{"formula": "monoclinic Rb2TlPaTe4", "sg": "#10", "xc": "r²SCAN+rVV10", "nearest-neighbour bond length d(Pa–Te) [Å]": 2.93, "nearest-neighbour bond length d(Tl–Te) [Å]": 3.35, "nearest-neighbour bond length d(Rb–Te) [Å]": 3.52}
{"formula": "Y4Sc", "sg": "I4/mmm", "xc": "r2SCAN meta-GGA", "interband ε_2 at 3 eV": 9.7, "interband ε_2 at 5 eV": 3.5}
{"formula": "NiZnSb", "sg": "F-43m", "xc": "r2SCAN meta-GGA", "calculated density [g cm⁻³]": 8.03, "formation energy ΔE_cp relative to the most competing phases [meV/atom]": -28, "cohesive energy per atom [eV/atom]": 3.13, "DOS at the Fermi level [per eV per atom]": 0.36}
{"formula": "WS2 on BiTeCl", "xc": "r²SCAN+rVV10", "remark": "unreliable, as it has next to no gap", "interlayer binding energy [meV/Å²]": 12.41, "interlayer spacing [Å]": 3.312}
{"formula": "tetragonal Cs2AgHgF6", "sg": "#139", "xc": "r2SCAN meta-GGA", "formation energy per atom [eV/atom]": -2.14}
{"formula": "C40 VSi2", "sg": "P6422", "case": "Si migration by the interstitial mechanism, path: the easiest", "xc": "r²SCAN on a learned potential's paths", "diffusion barrier [eV]": 0.82}
{"formula": "tetragonal CuAlSnS4", "sg": "#91", "xc": "r²SCAN+rVV10", "bulk modulus B [GPa]": 91}
{"formula": "FeB-type TiSi", "sg": "Pnma", "case": "Mg substituting for Si, 25% Mg", "xc": "r2SCAN meta-GGA", "lattice parameter a [Å]": 6.721, "length of lattice vector b [Å]": 3.687, "lattice parameter c [Å]": 5.110, "mean distance between the dopant and its 9 nearest neighbours [Å]": 2.710, "relative change in volume per atom [%]": 7.381}
{"formula": "orthorhombic NiGaO3", "sg": "#74", "xc": "r²SCAN+U", "formation energy per atom [eV/atom]": -1.49}
{"formula": "trigonal Bi2Mg4O9", "sg": "#165", "case": "point defect N_O, Wyck. 6f, x/a = 0.3, y/b = 0, z/c = 0.25", "xc": "r²SCAN with HSE06 band edges", "zero-phonon line (ZPL) for hole capture at q = -1 [eV]": 2.24, "lattice reorganization energy λ (h⁺ capture, initial q = -1) [eV]": 0.84, "average phonon energy ⟨ħω⟩ for hole trapping at a defect of charge -1 [meV]": 55, "lower limit on the Huang–Rhys factor for hole capture by a center of charge -1": 15.3, "classical NMP hole-capture barrier (initial charge state -1) [eV]": 0.58, "emission maximum assuming radiative hole capture by a center of charge -1 [eV]": 1.40}
{"formula": "tetragonal La2CuZn3Ga4", "sg": "#115", "xc": "r2SCAN meta-GGA", "interband ε_2 at 3 eV": 15, "interband ε_2 at 5 eV": 8.4}
{"formula": "I-42d CuAlSe2(110) on F-43m ZnSe(110)", "xc": "r²SCAN+rVV10", "remark": "this method missed its lab check", "ΔE_c (film relative to the substrate) [eV]": 0.46}
{"formula": "orthorhombic Sc2VO5", "sg": "#33", "xc": "r²SCAN+U", "occupation n_3d per Sc atom": 1.1, "VBM-referenced center of mass of the occupied Sc 3d partial DOS [eV]": -4.04, "occupation n_3d per V atom": 2.9, "VBM-referenced center of mass of the occupied V 3d partial DOS [eV]": -3.89, "occupation n_2p per O atom": 4.9, "VBM-referenced center of mass of the occupied O 2p partial DOS [eV]": -3.77}
{"formula": "hafnon (hafnium orthosilicate)", "case": "(Ti_Hf + B_Si) complex", "xc": "HSE06 hybrid DFT", "E_bind (positive = bound) for (B_Si-Ti_Hf)× from B_Si× + Ti_Hf× [eV]": 0.22, "E_bind (positive = bound) for (B_Si-Ti_Hf)′ from B_Si′ + Ti_Hf× [eV]": 0.21, "E_bind (positive = bound) for (B_Si-Ti_Hf)′′ from B_Si′ + Ti_Hf′ [eV]": -0.33, "E_bind (positive = bound) for (B_Si-Ti_Hf)′′′ from B_Si′ + Ti_Hf′′ [eV]": -0.43}
{"formula": "tetragonal Ba2AuZn4Ge3", "sg": "#115", "xc": "r2SCAN meta-GGA", "reflectivity for light of wavelength 450 nm [%]": 53, "reflectivity for light of wavelength 550 nm [%]": 53, "reflectivity for light of wavelength 633 nm [%]": 50, "reflectivity for light of wavelength 650 nm [%]": 49}
{"formula": "(211) cubic Ti3Sb surface", "sg": "#223", "xc": "r2SCAN meta-GGA", "surface energy per unit area [J/m²]": 1.56}
{"formula": "PrSF (001)/CaS (100) interface", "xc": "r²SCAN+rVV10 with HSE06 band edges", "remark": "4f levels left out", "ΔE_v (film relative to the substrate) [eV]": 0.00530, "ΔE_c (film relative to the substrate) [eV]": -1.31}
{"formula": "MgGeP2 (001)/AlGaAs2 (001) [zincblende (100)] interface", "xc": "r²SCAN+rVV10 with HSE06 band edges", "remark": "not checked against measurements", "ΔE_v (film relative to the substrate) [eV]": -0.45, "ΔE_c (film relative to the substrate) [eV]": -0.12}
{"formula": "Y6SbP2S3", "sg": "C2/m", "xc": "r2SCAN meta-GGA", "interband ε_2 at 3 eV": 6.2, "interband ε_2 at 5 eV": 7.1}
{"formula": "monoclinic InBi4", "sg": "#12", "xc": "r²SCAN+rVV10", "CIELAB lightness L*": 91, "color coordinate a*": 0.00, "b* coordinate in CIELAB colour space": 1, "CIELAB chroma C*": 1}
{"formula": "orthorhombic Sc4NbN5", "sg": "#71", "xc": "r2SCAN meta-GGA", "stiffness matrix element C44 [GPa]": 180, "stiffness matrix element C55 [GPa]": 185, "stiffness matrix element C66 [GPa]": 176}
{"formula": "cubic lithium zinc antimonide", "case": "electron carriers", "xc": "r²SCAN + spin-orbit coupling", "remark": "The undoped crystal's own electrons and holes change the coefficient by 10 μV/K or more up to 10¹⁸ per cm³ at 900 K, and the second set's often at heavier doping and lower temperature too. Those values hang on the gap, and on giving electrons and holes the same relaxation time. r2SCAN usually makes a gap too narrow. HSE06 gives these bands a gap of 1.17 eV", "max. power factor/τ (T = 300 K) [×10¹⁰ W/(m K² s)]": 35, "max. power factor/τ (T = 600 K) [×10¹⁰ W/(m K² s)]": 120, "max. power factor/τ (T = 900 K) [×10¹⁰ W/(m K² s)]": 210}
{"formula": "Ag16PbMg7Ge8Se32", "sg": "P-4", "case": "anion: Se", "xc": "HSEsol", "hydrolysis reaction energy ΔE for H2Se generation [eV per H₂O]": -0.19}
{"formula": "ilmenite CdSnO3", "sg": "R-3", "xc": "r2SCAN meta-GGA", "√⟨u²⟩ per Cartesian component for Cd at 0 K [Å]": 0.037, "√⟨u²⟩ per Cartesian component for Sn at 0 K [Å]": 0.031, "√⟨u²⟩ per Cartesian component for O at 0 K [Å]": 0.055}